DFT results

According to DFT (r2SCAN), Ru3As7P5 [P1] (+1% uniaxial strain along [010]) has a lowest optical phonon at the zone centre (negative if imaginary) of 124.9 cm⁻¹.
According to PET-OMAD-S (machine-learned potential), B6Sb [R-3m] has a lowest optical phonon at the zone centre (negative if imaginary) of 158.9 cm⁻¹.
According to DFT (PBEsol), SrMgZn [P4/nmm] has a lowest optical phonon at the zone centre (negative if imaginary) of 79.74 cm⁻¹.
At the optB88-vdW level, ordered Sn0.5Ge0.5 [P-3m1] (2 GPa) shows a lowest optical phonon at the zone centre (negative if imaginary) of 31.98 cm⁻¹.
At the SevenNet-0 (machine-learned potential) level, Pb3SnS4 [R-3m] ((0001) plane strained biaxially by +2.4%, remaining dimensions unchanged) shows a lowest optical phonon at the zone centre (negative if imaginary) of -81.71 cm⁻¹.
At the DFT (PBEsol) level, HfTi2Fe [Immm] shows a lowest optical phonon at the zone centre (negative if imaginary) of 105.1 cm⁻¹.
At the MACE-MPA-0 (machine-learned potential) level, InAl3N2P2 [P3m1] shows a lowest optical phonon at the zone centre (negative if imaginary) of 73.29 cm⁻¹.
At the DFT (r2SCAN) level, NbMo2 [Cmcm] (6 GPa) shows a lowest optical phonon at the zone centre (negative if imaginary) of 146.0 cm⁻¹.
According to GFN1-xTB (tight binding), MoIr7 [Fm-3m] has a lowest optical phonon at the zone centre (negative if imaginary) of 51.12 cm⁻¹.
According to DFT (PBEsol), Cu2SiS3 [Cmc21] has a lowest optical phonon at the zone centre (negative if imaginary) of 67.45 cm⁻¹.
At the MACE-MPA-0 (machine-learned potential) level, Y2NiAg [Amm2] (shear strain of +6.75% between the [001] and [100] directions) shows a lowest optical phonon at the zone centre (negative if imaginary) of 80.85 cm⁻¹.
According to SevenNet-l3i5 (machine-learned potential), Ni3PdPt4Pb4 [Cm] has a lowest optical phonon at the zone centre (negative if imaginary) of 30.18 cm⁻¹.